Formula; Symmetry; Functional; Calculated least direct gap [eV]
RbBaZnF6; Imma; HSE06; 1.60